With PBEsol+DMFT at 600 K with a fixed double counting, paramagnetic, we obtain for tetragonal Co2B (space group I4/mcm, No. 140) (double counting: fixed, kelvin: 600) a calculated paramagnetic-phase band gap from dynamical mean-field theory of 0.0 eV, an effective mass enhancement from dynamical mean-field theory of 1.8, a γ_DMFT per f.u. of 33.6 mJ/(mol K²), a largest screened local moment along one axis from paramagnetic DMFT of 0.5 μ_B and a max. local √⟨m_z²⟩ (DMFT) of 1.49 μ_B. Experimentally, Co2B (I4/mcm) has a band gap of 0 eV (a metal, no gap) and a Sommerfeld coefficient of 13.401 mJ/(mol K²).
Calculations on CsAgCl2 (space group P4/mbm) (temperature: 300) with self-consistent phonons (a learned potential corrected by r²SCAN+rVV10, on DFT's structure as the potential relaxed it when warm) yield a vibrational entropy at room temperature from SCPH with an r2SCAN-corrected machine-learning potential of 194.4 J/(mol K).
Calculations on Al2PSb (space group R3m) with DFT-PBEsol yield a lowest zone-center optical phonon frequency (negative if imaginary) of 69.69 cm-1, an isotropically averaged linear thermal expansion coefficient (TEC) at room temperature of 4.037 ppm/K, a mean Gruneisen parameter ⟨γ⟩ (300 K) of 0.536, a Cp(300 K) of 87.88 J/(mol K) and an entropy (298.15 K) of 109.28 J/(mol K).
Calculations on hexagonal DyTaN2 (space group P6_3/mmc, No. 194) with PBEsol, quasi-harmonic to first order, at constant pressure yield a Cp at room temperature (PBEsol) of 77.2 J/(mol K).